Simulation summary

DFT (r2SCAN) gives Hf₂Mo [I4/mmm] (using the Ti₂Mo cell parameters) a lowest optical phonon frequency at Γ (imaginary shown as negative) of 107.5 cm⁻¹. DFT (r2SCAN) predicts that Sr2PtAl [R3m] (-1% uniaxial strain along [11-20]) has a lowest optical phonon frequency at Γ (imaginary shown as negative) of 66.42 cm⁻¹. DFT (PBEsol) gives K₆S₂Se [I4/mmm] a lowest optical phonon frequency at Γ (imaginary shown as negative) of 56.09 cm⁻¹, a one-third of the trace of the high-frequency dielectric tensor of 3.233, a Tr(κL)/3 at 300 K of 2.174 W/m-K, a lattice thermal conductivity perpendicular to the c axis at 300 K of 2.420 W/m-K, a κL,c(300 K) of 1.683 W/m-K and an average lattice thermal conductivity of the isotopically pure crystal at 300 K of 2.186 W/m-K. hybrid DFT (HSE06) predicts that Ag₃Pd [Pm3̄m] has a lowest optical phonon frequency at Γ (imaginary shown as negative) of 113.3 cm⁻¹. DFT (PBEsol) predicts that CoCrO3 [R-3] has a lowest optical phonon frequency at Γ (imaginary shown as negative) of 251.3 cm⁻¹. DFT (LDA) gives F₂INa [P6₃/mmc] a lowest optical phonon frequency at Γ (imaginary shown as negative) of -81.33 cm⁻¹. PBE0 predicts that Be₄Cd₂S₅Se [R3m] has a lowest optical phonon frequency at Γ (imaginary shown as negative) of 36.58 cm⁻¹. DFT (PBEsol) predicts that Al₄GaSb₅ [Cm] has a lowest optical phonon frequency at Γ (imaginary shown as negative) of 52.21 cm⁻¹. DFT (r2SCAN) gives AcBr₂I [Cmcm] a lowest optical phonon frequency at Γ (imaginary shown as negative) of 40.19 cm⁻¹, a one-third of the trace of the high-frequency dielectric tensor of 4.276 and a directionally averaged long-wavelength refractive index of 2.068. DFT (PBEsol) predicts that AlTa₈ [I4/mmm] (under biaxial strain of -0.5% in the (001) plane) has a lowest optical phonon frequency at Γ (imaginary shown as negative) of 66.41 cm⁻¹. DFT (r2SCAN) gives BaRhGa [P4/nmm] a lowest optical phonon frequency at Γ (imaginary shown as negative) of 60.14 cm⁻¹. DFT (r2SCAN) predicts that Co₄CuNi [F4̄3m] has a lowest optical phonon frequency at Γ (imaginary shown as negative) of 62.94 cm⁻¹.